Calculated properties

1. Ag5(AsO4)F2 (Amm2), free holes: r2SCAN+SOC (remark: The undoped crystal's own electrons and holes change the coefficient by 10 μV/K or more up to 10²⁰ per cm³ at 300 K, up to 10²⁰ at 600 K and up to 10²¹ at 900 K, and the second set's often at heavier doping and lower temperature too. Those values, of which some even have their sign reversed, hang on the gap, and on giving electrons and holes the same relaxation time. r2SCAN usually makes a gap too narrow. HSE06 gives these bands a gap of 1.15 eV) highest power factor normalised by the relaxation time at 300 K 15 ×10¹⁰ W/(m K² s), highest power factor normalised by the relaxation time at 600 K 25 ×10¹⁰ W/(m K² s), highest power factor normalised by the relaxation time at 900 K 23 ×10¹⁰ W/(m K² s)
2. BaNbO2N (P4mm), free holes: r2SCAN+SOC highest power factor normalised by the relaxation time at 300 K 69 ×10¹⁰ W/(m K² s), highest power factor normalised by the relaxation time at 600 K 120 ×10¹⁰ W/(m K² s), highest power factor normalised by the relaxation time at 900 K 150 ×10¹⁰ W/(m K² s)